Calculated properties

- orthorhombic BCaEuO₄ (Pnma, No. 62): r²SCAN total magnetic moment 6.00 μB per formula unit
- orthorhombic Ba₂O₄V (Fmmm, No. 69): r²SCAN (remark: another spin order may be lower) total magnetic moment 1.00 μB per formula unit
- cubic perovskite SrCrO3 (Pm-3m): GGA-PBEsol total magnetic moment 0.00 μB per formula unit
- MnZnF4 (P-1): r²SCAN (remark: not the ground state) total magnetic moment 5.00 μB per formula unit
- cubic LiSbSe₂ (Fd3̄m, No. 227): r²SCAN+rVV10 total magnetic moment 0.00 μB per formula unit
- tetragonal AuFe₂NW (P4/mmm, No. 123): mBEEF (remark: not the ground state) total magnetic moment 5.14 μB per formula unit
- rhombohedral H₆HfMn (R3̄m, No. 166): HISS (remark: another spin order may be lower) total magnetic moment 0.99 μB per formula unit
- tetragonal FeIr₇ (P4/mmm, No. 123): r²SCAN total magnetic moment 0.00 μB per formula unit
- Ag2ZnGeTe4 (I-4): HSE total magnetic moment 0.00 μB per formula unit
- La5Nd3O12 (I213): HSE (remark: 4f moments left out) total magnetic moment 0.00 μB per formula unit
- tetragonal Ga₄MgV₂ (I4/mmm, No. 139): GGA-PBE total magnetic moment 0.00 μB per formula unit
- tetragonal CdMnSn (P4/nmm, No. 129): LDA (remark: not the ground state) total magnetic moment 0.00 μB per formula unit